According to PBEsol, Cu6IrRh in P4/mmm, #123 has a G_H of 57.17 GPa, a Hill-averaged Young's modulus of 157.0 GPa, an elastic stiffness c11 of 237.4 GPa, an elastic stiffness c12 of 191.0 GPa, an elastic stiffness c13 of 190.8 GPa and an elastic stiffness c33 of 237.5 GPa.
According to r2SCAN, Ga2Ag2Se3S in C2, #5 (remark: signs depend on the cell's orientation) has an e34 of 0.09 C/m² and an e36 of 0.15 C/m².
At the r2SCAN level, Cu on amorphous SiO2 (remark: a learned potential made the glass) shows an effective work function of 4.165 eV, a separated-electrode WF of 4.370 eV and an unrelaxed work of separation of 0.591 J/m².
According to r2SCAN+rVV10, OsTm5Te4 in I4/m, #87 has a ρ of 9.23 g cm⁻³ and a Fermi-level density of states of 0.437 per eV per atom.